First-principles data

With PBE0, we obtain for Ag2ZrTeO6 (R-3) a unit cell volume (hexagonal axes, Z = 3) of 367.8 Å³.